Simulation summary

SrMnOS in Pnma, orthorhombic was studied in r²SCAN, where its largest spin moment within a sphere equals 3.73 μB and its best other order less best altermagnet equals -48 meV per magnetic atom. Y8Cu2S in C2/m, monoclinic was studied in r²SCAN, where its largest spin moment within a sphere equals 0.18 μB. CrMn3Ga2C2 in P3m1, trigonal was studied in r²SCAN, where its largest spin moment within a sphere equals 2.60 μB. Within r2SCAN+rVV10, ScTi2Te4 in C2/m, monoclinic is found to have a largest spin moment within a sphere of 1.11 μB.